Q: What does HSE06 give for RuCo2NiPtAl5 (space group Amm2)?
A: The volume of the conventional unit cell is 247.1 Å³ and the number of atoms in the cell is 20.

Q: What does LDA give for trigonal Ge2Bi2Te5?
A: The unit cell volume is 267.9 Å³ and the number of atoms in the cell is 9.

Q: What does GGA-PBEsol give for KN3 (space group P4/mmm)?
A: The volume of the conventional unit cell is 68.17 Å³, the number of formula units Z is 1 and the volume per atom is 17.04 Å³.

Task: estimate the PET-OMAD-S (machine-learned potential) result for 2H-copper indium oxide (space group #194).
Answer: unit cell volume 109.2 Å³, number of formula units Z 2 and volume per atom 13.65 Å³

Q: What does PBE+D3(BJ) give for monoclinic Ga4Se3Te3 (space group #10)?
A: The cell volume is 241.4 Å³ and the number of formula units Z is 1.

Task: estimate the r²SCAN result for tetragonal InB2AlN4 (space group #82).
Answer: cell volume (16 atoms) 140.9 Å³

Q: What does rigid-ion Morse (force field) give for monoclinic NiCoMg4O6 (space group #12)?
A: The unit cell volume (24 atoms) is 227.3 Å³.

Task: estimate the r²SCAN result for Fe5(PO4)4 (space group P-1).
Answer: cell volume (Z = 1) 302.2 Å³

Task: estimate the GGA-PBEsol result for CoBiO3 (space group Pm-3m) (remark: doubtful).
Answer: unit cell volume 53.58 Å³ and number of formula units Z 1

Task: estimate the optB86b-vdW result for fcc iridium.
Answer: unit-cell volume 57.53 Å³ and number of atoms in the cell 4

Q: What does GGA-PBEsol give for cubic RhPSe (space group #198)?
A: The conventional cell volume (Z = 4) is 194.2 Å³ and the volume per atom is 16.18 Å³.

Q: What does BLYP give for stannite copper cadmium tin selenide?
A: The unit-cell volume is 442.4 Å³, the number of atoms in the cell is 16 and the volume per atom is 27.65 Å³.

Task: estimate the GGA-PBEsol result for orthorhombic strontium plumbate (space group #62).
Answer: cell volume V 293.8 Å³ and number of formula units Z 4

Task: estimate the HSE06 result for monoclinic Na4Si5N8 (space group #5).
Answer: unit cell volume 369.9 Å³, number of atoms in the cell 34 and volume per atom 10.88 Å³

Q: What does GGA-PBEsol give for triclinic In2AgCuSe2Te2 (space group #1)?
A: The unit-cell volume (Z = 1) is 226.5 Å³.

Q: What does r²SCAN give for orthorhombic RhCdF7 (space group #63)?
A: The unit cell volume (36 atoms) is 539.3 Å³.

Task: estimate the GGA-PBE result for hexagonal NbTaC2 (space group #187).
Answer: unit-cell volume 46.49 Å³, number of formula units Z 1 and volume per atom 11.62 Å³

Q: What does r²SCAN give for trigonal CrCuRb2I6 (space group #164)?
A: The unit-cell volume is 376.6 Å³, the number of atoms in the cell is 10 and the volume per atom is 37.66 Å³.

Task: estimate the MACE-MPA-0 (machine-learned potential) result for monoclinic ZrGeO4 (zirconium germanate) (space group #14).
Answer: volume of the conventional unit cell (12 atoms) 137.2 Å³

Q: What does optPBE-vdW give for monoclinic PdK2S3 (space group #12)?
A: The cell volume V (Z = 4) is 577.1 Å³ and the volume per atom is 24.04 Å³.

Q: What does MACE-MPA-0 (machine-learned potential) give for GaAl2Sb2As (space group Imm2)?
A: The volume of the unit cell (Z = 2) is 331.9 Å³ and the volume per atom is 27.66 Å³.

Q: What does PET-MAD-S 1.6 (machine-learned potential) give for orthorhombic HgPbSSe (space group #25)?
A: The cell volume V is 110.1 Å³ and the number of atoms in the cell is 4.

Task: estimate the PET-MAD-S 1.6 (machine-learned potential) result for vacancy-ordered double perovskite rubidium hexachloroplatinate(IV).
Answer: unit cell volume (Z = 4) 1001 Å³

Q: What does GGA-PBEsol give for cubic Al2Ru (space group #225)?
A: The conventional cell volume is 196.3 Å³, the number of atoms in the cell is 12 and the volume per atom is 16.36 Å³.

Q: What does r2SCAN+rVV10 give for orthorhombic RbOH·4H2O (space group #44)?
A: The volume of the conventional unit cell (Z = 2) is 285.6 Å³.

Task: estimate the r2SCAN+rVV10 result for VS2 (space group R-3m).
Answer: unit cell volume (hexagonal axes, Z = 3) 162.4 Å³

Q: What does r²SCAN give for tetragonal GaPtRhNi (space group #119)?
A: The volume of the unit cell is 107.1 Å³ and the number of formula units Z is 2.

Task: estimate the r²SCAN result for orthorhombic Ir2NiW (space group #51).
Answer: unit cell volume 217.3 Å³, number of formula units Z 4 and volume per atom 13.58 Å³

Q: What does r2SCAN+rVV10 give for monoclinic C17H17N3O2S (space group #4)?
A: The unit cell volume (Z = 2) is 812.8 Å³.

Task: estimate the GGA-PBEsol result for Ba3PtO4 (space group I4/mmm).
Answer: unit cell volume (16 atoms) 284.8 Å³

Task: estimate the GGA-PBE result for tetragonal TiBe12 (space group #139).
Answer: conventional cell volume 223.1 Å³ and number of atoms in the cell 26

Task: estimate the PBE+D3(BJ) result for Sb2SeTe2 (space group R3m).
Answer: volume of the unit cell (hexagonal axes, Z = 3) 443.0 Å³ and volume per atom 29.54 Å³